Computed values

Formula; Space group; Case; Method; Remark; Result
Pd5CuAl4; P4/mmm, no. 123; -; r²SCAN; -; "E_above_hull 32 meV/atom; cohesive energy of the solid 4.66 eV per atom; electronic DOS g(E_F) 0.33 per eV per atom; γ_bare 7.7 mJ/(mol K²); density ρ 8.37 g/cm^3"
ScNi2P2; P-3m1, no. 164; -; r²SCAN; -; "E_above_hull 36 meV/atom; cohesive energy of the solid 5.00 eV per atom; electronic DOS g(E_F) 0.84 per eV per atom; γ_bare 9.90 mJ/(mol K²); density ρ 5.20 g/cm^3"
TiNiSb; P6_3mc, no. 186; -; PBEsol+DMFT; -; Sommerfeld coefficient γ 5.922 mJ/(mol K²)
VMnFeGa; P4_222, no. 93; -; PBEsol+DMFT; -; Sommerfeld coefficient γ 19.576 mJ/(mol K²)
LaAg8In4; I4/mcm; element: La; a learned potential, harmonic, on a structure that the potential relaxed and DFT didn't; -; "first phononic band gap edge ratio from a machine-learned interatomic potential (upper/lower, 1 when there is no gap) 1; MLIP zero-point energy E_ZPE 19.8 meV/atom; vibrational entropy at 298 K by a learned potential 578 J/(mol K); La-projected average phonon frequency ⟨ω⟩ (ML potential) 56 1/cm; single-axis rms vibrational amplitude of lanthanum at 298 K with a machine learning interatomic potential 0.138 angstrom"
SrCaGaAl; Amm2, no. 38; -; r²SCAN; -; "E_above_hull 41 meV/atom; cohesive energy of the solid 2.94 eV per atom; electronic DOS g(E_F) 0.61 per eV per atom; γ_bare 5.80 mJ/(mol K²); density ρ 3.09 g/cm^3"
YPt2B; P6_222, no. 180; -; r²SCAN; -; "heat capacity C_v at 50 K 34.0 J/(mol K); heat capacity C_v at 100 K 60.0 J/(mol K); heat capacity C_v at 200 K 78.4 J/(mol K); heat capacity C_v at 298 K 86.8 J/(mol K); heat capacity C_v at 600 K 95.6 J/(mol K); heat capacity C_v at 1000 K 98.4 J/(mol K)"
YMgAuGa; F-43m, no. 216; -; r²SCAN; -; "E_above_hull 71 meV/atom; cohesive energy of the solid 3.69 eV per atom; electronic DOS g(E_F) 0.29 per eV per atom; γ_bare 2.72 mJ/(mol K²); density ρ 7.75 g/cm^3; heat of formation with spin-orbit effects included -0.679 eV per atom"
Re2CoSn3; Cmmm, no. 65; -; PBEsol+DMFT; -; Sommerfeld coefficient γ 14.850 mJ/(mol K²)
AgInUTe3; Cmcm, no. 63; -; r2SCAN+rVV10; -; "E_above_hull 74 meV/atom; cohesive energy of the solid 3.81 eV per atom; electronic DOS g(E_F) 0.39 per eV per atom; γ_bare 5.52 mJ/(mol K²); density ρ 7.55 g/cm^3; heat of formation with spin-orbit effects included -0.589 eV per atom"
SrCoNi2; R-3m, no. 166; -; PBEsol+DMFT; -; Sommerfeld coefficient γ 147.72 mJ/(mol K²)
CoTa; Pm-3m, no. 221; -; PBEsol+DMFT; not the ground state; Sommerfeld coefficient γ 15.678 mJ/(mol K²)
MoAl12; Im-3; -; PBEsol+DMFT; -; Sommerfeld coefficient γ 8.27 mJ/(mol K²)
Zr2Nb2VN5; P3m1; on the lattice of Ta2Nb2VN5; PBEsol+DMFT; -; Sommerfeld coefficient γ 10.14 mJ/(mol K²)
AgIBr5; P-1, no. 2; -; r2SCAN+rVV10; -; "E_above_hull 46 meV/atom; cohesive energy of the solid 1.83 eV per atom; electronic DOS g(E_F) 0.16 per eV per atom; γ_bare 2.59 mJ/(mol K²); density ρ 4.44 g/cm^3; heat of formation with spin-orbit effects included -0.111 eV per atom"
LaYO2Se; P21/m; -; r²SCAN; -; "vibrational entropy at 50 K 14.0 J/(mol K); vibrational entropy at 100 K 44.5 J/(mol K); vibrational entropy at 200 K 98.5 J/(mol K); vibrational entropy at 298 K 139.0 J/(mol K); vibrational entropy at 600 K 219.5 J/(mol K); vibrational entropy at 1000 K 281.5 J/(mol K)"
SrB6; Pm-3m; -; r²SCAN; -; "heat capacity C_v at 50 K 11.2 J/(mol K); heat capacity C_v at 100 K 28.0 J/(mol K); heat capacity C_v at 200 K 62.3 J/(mol K); heat capacity C_v at 298 K 92.4 J/(mol K); heat capacity C_v at 600 K 142.1 J/(mol K); heat capacity C_v at 1000 K 161.0 J/(mol K)"
Hf2FePd; P4/mmm; -; r²SCAN; -; "E_above_hull 44 meV/atom; cohesive energy of the solid 5.79 eV per atom; electronic DOS g(E_F) 0.55 per eV per atom; γ_bare 5.20 mJ/(mol K²); density ρ 12.69 g/cm^3; heat of formation with spin-orbit effects included -0.422 eV per atom"
TiPdIn; Cmcm, no. 63; -; r²SCAN; -; "E_above_hull 22 meV/atom; cohesive energy of the solid 4.21 eV per atom; electronic DOS g(E_F) 0.54 per eV per atom; γ_bare 3.81 mJ/(mol K²); density ρ 8.55 g/cm^3"
Mn3Mo; Immm, no. 71; -2.4% (001) biaxial strain, out-of-plane dimension fixed; PBEsol+DMFT; -; Sommerfeld coefficient γ 45.04 mJ/(mol K²)
PtCo4; I4/m, no. 87; -; PBEsol+DMFT; -; Sommerfeld coefficient γ 66.50 mJ/(mol K²)
NbPd2Ag; P4/mmm, no. 123; -; r²SCAN; -; "E_above_hull 86 meV/atom; cohesive energy of the solid 4.62 eV per atom; electronic DOS g(E_F) 0.56 per eV per atom; γ_bare 5.32 mJ/(mol K²); density ρ 10.64 g/cm^3"
NbPt; P4/mmm, no. 123; -; GGA-PBEsol; -; entropy at 298.15 K 68.82 J/(mol K)
Li16O7; Fm-3m; element: O; harmonic phonons in HSE06 (as a correction to r2SCAN's); -; "high-to-low edge ratio of the lowest-lying vibrational band gap with the HSE06 hybrid functional (1 for a gapless spectrum) 1; E_ZPE from HSE06 phonons 78.4 meV/atom; vibrational contribution to the entropy at T = 298 K at the HSE06 level 299 J/(mol K); C_V (298 K, harmonic, HSE06) 407 J/(mol K); HSE06 oxygen phonon band center 373 1/cm; average force constant of oxygen (HSE06) 143 N/m"